Calculated properties

| Compound | Space group | System | Functional | Remark | Result | experiment |
|---|---|---|---|---|---|---|
| Sc5Ir6Sn | Immm | - | r2SCAN | - | ΔE_f -0.97 eV atom⁻¹ | - |
| C32H34N2O2Te2 | P-1 | - | rVV10 | doubtful | electron band mass 2.85 mₑ | - |
| AgMg2InTe4 | I-42m | - | HSE06 + spin-orbit coupling | - | undoped a-axis Seebeck coefficient at 900 K -597 μV K⁻¹; thermoelectric power of the undoped crystal parallel to the c axis at 900 K -535 μV K⁻¹ | - |
| Y6Ge3S14 | P3 | - | r2SCAN | - | B_0 60 GPa | - |
| SrP | C2/m | - | HISS | - | calculated band gap 0.00 eV | - |
| Rb4VTe4 | P42/nmc | - | r²SCAN+rVV10 | - | vanadium site moment 1.20 μ_B; tellurium site moment -0.04 μ_B | - |
| Sr3Mg3In2Ga | P-62m | - | SOGGA | - | calculated band gap 0.00 eV | - |
| BaTi8O16 (010) surface | P-1 | terminated by half a layer of Ba over 2 O | r²SCAN+U | - | surface formation energy 0.81 J/m^2 | - |
| fluorite CdF2 | - | - | revPBE+D3 | - | static k value 9.4 | static permittivity = 8.33 (300 K, 100 kHz to 10 MHz) |
| HfCo4Rh | F-43m | - | r2SCAN | - | CIELAB lightness L* 79; CIELAB a* 4; color parameter b* -2; CIELAB chroma 4 | - |
| Cu2InGaSe4 | I-4 | - | r²SCAN + spin-orbit coupling | The undoped crystal's own electrons and holes change the coefficient by 10 μV/K or more up to 10¹⁹ per cm³ at 600 K and up to 10²⁰ at 900 K, and the second set's often at heavier doping and lower temperature too. Those values, of which some even have their sign reversed, hang on the gap, and on giving electrons and holes the same relaxation time. r2SCAN usually makes a gap too narrow. HSE06 gives these bands a gap of 1.03 eV | S (undoped, 300 K) -382 μV K⁻¹; S (undoped, 600 K) -182 μV K⁻¹; S (undoped, 900 K) -123 μV K⁻¹ | - |
| Ba5Dy8Zn4O21 | I4/m | - | r2SCAN | - | zinc electric field gradient (V_zz) 3.73 ×10²¹ V/m²; electric field gradient asymmetry η at the zinc nucleus 0.30; magnitude of C_Q(Zn) 11.0 MHz; highest NQR transition frequency for Zn 3.25 MHz | - |